Calculated properties

Compound	Space group	System	Method	Result
sodium potassium fluorosilicate	Pnma	-	r2SCAN+SOC	spin splitting ΔEVB 0.00 meV; VB spin-splitting coefficient α 0.00 eV Å; conduction-band spin splitting Δc 0.00 meV; spin-splitting parameter α of the conduction band 0.00 eV Å
InAsSe	Pnma	Vac(Se) center, growth conditions most conducive to defect formation	r2SCAN+rVV10 with HSE06 band edges	formation energy at the VBM for charge state +2 1.28 eV; formation energy at the VBM for charge state 0 1.18 eV; formation energy at the VBM for charge state -1 2.94 eV; formation energy at the VBM for charge state -2 4.51 eV